DFT results

According to PET-OMat-S (machine-learned potential), Pt4Cu2InGa (I4/mmm) has a cell volume of 242.2 Å³ and a number of atoms in the cell of 16. At the DFT (PBEsol) level, Ni3C (Pnma) shows a unit cell volume (Z = 4) of 143.6 Å³. According to DFT (r2SCAN), Rb2NiO3 (Cmcm) has a volume of the unit cell (24 atoms) of 469.9 Å³. According to rSCAN, ordered MgS₀.₅Te₀.₅ (P3m1) has a unit cell volume of 111.2 Å³ and a number of atoms in the cell of 4. At the DFT (r2SCAN) level, Ba₂GaSn₃ (Cm) shows a volume of the conventional unit cell of 407.8 Å³ and a number of atoms in the cell of 12. At the PW91 level, InPb (Pm3̄m) shows a unit cell volume of 59.74 Å³ and a number of atoms in the cell of 2. According to DFT (r2SCAN), Heusler LiPd2Ge (Fm-3m) has a volume of the unit cell of 219.9 Å³ and a number of atoms in the cell of 16. At the r²SCAN+U level, Ba₂AlUO₆ (Fm3̄m) shows a unit-cell volume of 558.4 Å³ and a number of atoms in the cell of 40.